RhSi₂ (Fm-3m) / DFT-PBEsol / shear modulus of elasticity 23 GPa / modulus of elasticity in tension 65 GPa
GaAl₄N₅ (P3m1) / DFT-r2SCAN / shear modulus of elasticity 128 GPa / modulus of elasticity in tension 318 GPa